DFT results

* rhombohedral LaYAl2O6 (R32): PBEsol unit cell volume (hexagonal axes, 30 atoms) 315.7 Å³
* CuPt-ordered In2AsSb: SevenNet-0 (machine-learned potential) cell volume (hexagonal axes, 12 atoms) 396.4 Å³
* tetragonal Ta3TiRh4 (I4/mmm): PET-OMat-S (machine-learned potential) unit-cell volume (Z = 2) 251.4 Å³
* monoclinic C4H4I2ZnN2 (C2/c): r2SCAN+D3(BJ) unit-cell volume 768.1 Å³, number of formula units Z 4